1. V4Ti2O9 [P-3c1], temperature: 300, grain: 50, mass of: Ti, mass: 150.0: Boltzmann equation in r2SCAN+U, with Ti's mass set to 150 (remark: without scattering by spins) lattice thermal conductivity along b at 300 K by the Boltzmann equation in r2SCAN+U, with one element's mass changed 11.69 W/(m K), lattice thermal conductivity along c at 300 K by the Boltzmann equation in r2SCAN+U, with one element's mass changed 11.50 W/(m K), mean lattice thermal conductivity in grains of 50 nm at 300 K by the Boltzmann equation in r2SCAN+U, with one element's mass changed 4.04 W/(m K)